rev-vdW-DF2 gives InAl3TeSe3 (Cm) a cell volume V of 452.1 Å³ and a number of formula units Z of 2.
DFT (PBEsol) gives Nb3WS6 (R3) a cell volume V (hexagonal axes, 30 atoms) of 516.3 Å³.
DFT (PBEsol) gives rocksalt tantalum nitride a cell volume V of 83.99 Å³ and a number of formula units Z of 4.
optPBE-vdW gives Ta3TiV2C6 (No. 156) a cell volume V (12 atoms) of 125.5 Å³.
HSE06 hybrid DFT gives Hf3Mo2C3N2 (No. 139) a cell volume V (Z = 2) of 225.0 Å³.
PET-OMAD-S (machine-learned potential) gives AlGaP2 (P-4m2) a cell volume V (4 atoms) of 81.18 Å³.
SG4 gives Ta2NbMn3Co3Ga3 (No. 44) a cell volume V of 304.6 Å³, a number of atoms in the cell of 24 and a volume per atom of 12.69 Å³.
DFT-LDA predicts that RbKTiCl6 (No. 216) has a cell volume V (36 atoms) of 863.9 Å³ and a volume per atom of 24.00 Å³.
r2SCAN meta-GGA predicts that Ba3Ge2Si2 (No. 12) has a cell volume V (14 atoms) of 429.8 Å³.
DFT (PBE) predicts that elpasolite cesium sodium lanthanum chloride (No. 225) has a cell volume V (Z = 4) of 1374 Å³ and a volume per atom of 34.36 Å³.
r2SCAN+D3(BJ)-ATM gives Mg3ZnTe4 (No. 215) a cell volume V (8 atoms) of 256.0 Å³.
DFT (PBEsol) gives Lu2WO6 (No. 121) a cell volume V of 241.3 Å³, a number of formula units Z of 2 and a volume per atom of 13.40 Å³.
SevenNet-0 (machine-learned potential) predicts that anti-CdI2-type Ti2O (P-3m1) has a cell volume V of 37.00 Å³ and a number of atoms in the cell of 3.
PBE+D3(BJ) gives Mo2SSe3 (No. 164) a cell volume V of 229.2 Å³, a number of formula units Z of 2 and a volume per atom of 19.10 Å³.
r2SCAN meta-GGA gives ZrNi8BeSi4 (No. 140) a cell volume V of 640.6 Å³, a number of formula units Z of 4 and a volume per atom of 11.44 Å³.
r2SCAN meta-GGA predicts that Au2AgSn (No. 187) has a cell volume V of 87.14 Å³, a number of atoms in the cell of 4 and a volume per atom of 21.79 Å³.